[r2SCAN+rVV10, with HSE06's ε∞] BaFeF4 (Cmc2_1, No. 36): ε_s = 9.9
[r2SCAN meta-GGA] La2Rh4PdSn3 (P-4m2, No. 115): V_zz at the La nucleus = -5.38 ×10²¹ V/m², quadrupole asymmetry parameter for lanthanum = 0.99, La quadrupolar coupling magnitude = 26.8 MHz, highest NQR transition frequency for La = 5.14 MHz, V_zz at the Pd nucleus = -3.10 ×10²¹ V/m², quadrupole asymmetry parameter for palladium = 0.00
[r2SCAN+rVV10] RbGdMgSe3 (Cmcm, No. 63): ΔE_hull = 40 meV atom⁻¹, cohesive energy E_c = 4.30 eV per atom, crystal density = 4.69 g/cm³
[r2SCAN and r2SCAN+rVV10] Ni2PtS6 (C2/m): electronic dielectric constant = 18.0, ε_ionic = 1.08, refraction index = 4.25, double refraction = 1.568, electronic zero-frequency reflectivity R(0) = 0.383, clamped-ion polarisability = 33.0 Å³ per formula unit
[HSE06 hybrid DFT] SrRuO4 (I4_1/amd, No. 141): electronic dielectric constant = 3.27, refraction index = 1.81, double refraction = 0.128, electronic zero-frequency reflectivity R(0) = 0.083, clamped-ion polarisability = 10.2 Å³ per formula unit
[r2SCAN meta-GGA] alpha-tricalcium dinitride: ∂E_g/∂p = 29.1 meV/GPa, theoretical slope of E_g versus the natural logarithm of volume = -2.12 eV, theoretical dE_g^dir/d ln V = -2.03 eV, incompressibility K = 72.8 GPa
[HSE06 with spin–orbit coupling] CdZrF6 (Fm-3m), holes: thermopower at room temperature for a doping level of 1e+18 cm⁻³ = 748 μV K⁻¹, thermopower at room temperature for a doping level of 1e+19 cm⁻³ = 550 μV K⁻¹, thermopower at room temperature for a doping level of 1e+20 cm⁻³ = 352 μV K⁻¹, thermopower at room temperature for a doping level of 1e+21 cm⁻³ = 157 μV K⁻¹
[HSE06 hybrid DFT] FeReF6 (C2/m, No. 12): magnitude of the largest Fe magnetic moment within atomic spheres = 3.49 μB, magnitude of the largest Re magnetic moment within atomic spheres = 1.50 μB
[r2SCAN meta-GGA] potassium hexacyanoplatinate (P-31m, No. 162): ΔE_hull = 193 meV atom⁻¹, cohesive energy E_c = 5.47 eV per atom, crystal density = 2.23 g/cm³, SOC-corrected formation energy = -0.015 eV per atom
[r2SCAN+rVV10] GaBi (P4/nmm): ε_2^inter(3 eV) = 21, ε_2^inter(5 eV) = 6.6
[r2SCAN meta-GGA] Sr2Pd2Al (100) (Fdd2, No. 43), outermost layer a half layer of Al, subsurface Sr: isotropic part of the surface stress tensor (positive for tension) = 0.9 N/m
[DFT (PBEsol)] Fe3Co2 (R-3m, No. 166): average current spin polarisation with electron–phonon scattering alone = 86 %, maximum current spin polarization in any direction (electron–phonon scattering only) = 87 %, magnitude of the average transport spin polarization (electron–phonon scattering only) = 86 %, e-ph-limited resistivity at room temperature, minimised over current direction = 2.36 μΩ-cm
[PET-OMat-S+D3(BJ) (machine-learned potential)] Ga2Sb2Te5Se (Cm, No. 8), in the unit cell of Ga2Al2Te5Se (remark: without LO-TO splitting): highest-frequency Γ mode without LO–TO splitting = 252 1/cm
[PET-OMat-S (machine-learned potential)] In4Al3As2P5 (R3m, No. 160): lowest optical phonon frequency at Γ (imaginary shown as negative) = 31.26 1/cm
[r2SCAN meta-GGA] LiSbS2 (4-1-32) (R-3, No. 148), outermost layer a half layer of Li6Sb6S10, subsurface S: displacement of surface antimony atoms away from the middle of the slab = -0.02 angstrom
[r2SCAN+rVV10] BaAgAmS3 (C2/m, No. 12): density of states at the Fermi energy = 0.36 per eV per atom
[r2SCAN meta-GGA] Cu2InAlSe4 (I-4), (102) surface, ending in Se over Cu2InAlSe2, from the bulk band edges: surface electron affinity = 4.54 eV
[r2SCAN meta-GGA] Cu2SbSe4 (P-42m): real relative permittivity (n² − k²) at 633 nm = 4.5, imaginary permittivity ε″ at 633 nm = 5.7
[r2SCAN with spin–orbit coupling] TlCuHfSe3 (Cmcm, No. 63), electron carriers (remark: The undoped crystal's own electrons and holes change the coefficient by 10 μV/K or more up to 10¹⁸ per cm³ at 600 K and up to 10¹⁹ at 900 K, and the second set's often at heavier doping and lower temperature too. Those values hang on the gap, and on giving electrons and holes the same relaxation time. r2SCAN usually makes a gap too narrow. HSE06 gives these bands a gap of 1.19 eV): thermopower at 900 K for a doping level of 1e+18 cm⁻³ = -101 μV K⁻¹, thermopower at 900 K for a doping level of 1e+19 cm⁻³ = -435 μV K⁻¹, thermopower at 900 K for a doping level of 1e+20 cm⁻³ = -333 μV K⁻¹, thermopower at 900 K for a doping level of 1e+21 cm⁻³ = -139 μV K⁻¹
[r2SCAN+rVV10] Fm-3m Au(110) on Pnma PbBr2(001): shortest nearest-neighbor distance across the interface = 2.73 angstrom, interfacial dipole = 0.340 eV
[r2SCAN meta-GGA] Y2Ag3BiS6 (C2/m): valence-band Fröhlich constant = 1.32, polaronic binding energy of a hole = 36 meV, polaron-renormalised hole mass = 0.50 m₀, mean polar LO phonon energy = 27 meV
[r2SCAN+rVV10] Hf3Sn5S12 (P-1, No. 2): E_form = -1.00 eV per atom
[r2SCAN+U] In2V2O7 (C2/m, No. 12) (remark: the magnetic order is undecided): net spin moment = 0.18 μB per atom
[HSE06 hybrid DFT] α-vanadia, fluorine replacing oxygen (F_O), Wyckoff 4e, x = 0.25, y = 0.1, z = 0.49: ε(+1/0) − E_v = 2.43 eV, E_c − ε(+1/0) = 0.83 eV
[r2SCAN+rVV10] RuAu3P3 (P-1, No. 2): V/N = 16.3 Å³ per atom
[r2SCAN meta-GGA] Zn3In5 (Cmmm, No. 65): free-carrier plasma energy without interband screening = 9.71 eV, minimum Drude plasma frequency over polarization directions = 9.38 eV, lowest plasmon energy ħω_pl = 11.27 eV, LSPR quality factor −ε′/ε″ (λ = 633 nm) = 2.7, solar absorptance of an opaque sample = 9 %, luminous transmittance T_lum for a 10 nm thin film = 13 %
[r2SCAN meta-GGA] Sr2Fe3O3S2 (Pbam): S quadrupolar coupling magnitude = 4.65 MHz, highest NQR transition frequency for S = 2.33 MHz
[r2SCAN meta-GGA] Ba3Sc2HfO9 (10-10) (P-3m1, No. 164), outermost layer a half layer of O, subsurface BaScO, 2 O and BaHfO: mean surface energy γ = 1.01 J m-2, average tensile surface stress (τ_11 + τ_22)/2 = 0.0 N/m
[r2SCAN meta-GGA] CaMg11Pd (C2/m, No. 12), neutral magnesium monovacancy (V_Mg) (next to 1 Ca, 12 Mg and 1 Pd), cell size N_atoms = 52: average nearest-neighbor outward relaxation at the defect site = -0.015 angstrom, largest displacement magnitude among host-lattice atoms = 0.379 angstrom
[GW (G0W0 from r2SCAN)] Ca2PdO4 (Pbam): theoretical minimum direct band gap = 2.79 eV, quasiparticle residue at the top of the valence band = 0.73, Z_CBM = 0.74, theoretical electronic band gap E_g with SOC included = 2.53 eV, theoretical direct band gap with SOC = 2.79 eV
[HSE06 hybrid DFT] DyMoO4Cl (001) (C2/m, No. 12), outermost layer Cl, subsurface Dy, 2 O, O and Mo, from the bulk band edges (remark: 4f levels left out): surface electron affinity = 5.76 eV
[WC] FeSnNi6 (P4/mmm, No. 123): theoretical E_g = 0.00 eV